Computed values

tetragonal LiCuI2 (space group I-42d, #122)
functional: PBEsol, on the structure from r2SCAN, of the electrons alone
refractive index n (PBEsol): 2.121
birefringence at the GGA-PBEsol level: 0.036